Calculated properties

With hybrid DFT (HSE06), we obtain for SrBiF₆ (R3̄m) a calculated bandgap of 0.3 eV. Calculations on RbAgCdS₂ (Cmme) with hybrid DFT (HSE06) yield a calculated bandgap of 2.7 eV. When CsGdCdSe3 (Cmcm) is measured, the band gap is 2.6 eV (single crystal, (010) face). With HSEsol, we obtain for CsGdCdSe₃ (Cmcm) a calculated bandgap of 3.0 eV. With hybrid DFT (HSE06), we obtain for Fe₅Pt₄Ni (P4/mmm) (uniaxial strain ε = -0.75% along [001]) a calculated bandgap of 0.0 eV. With hybrid DFT (HSE06), we obtain for CoSc₃O₆ (R3̄) a calculated bandgap of 4.5 eV. Calculations on MoWCoNi (P4/nmm) (1/1 superlattice) with PBEsol+DMFT yield a calculated bandgap of 0.0 eV. Calculations on ordered GeS₁.₂₅Se₀.₇₅ (Pm) with r²SCAN+D3(BJ) yield a calculated bandgap of 0.2 eV. With DFT (r2SCAN), we obtain for Ca₃OSe₂ (C2/c) a calculated bandgap of 3.5 eV.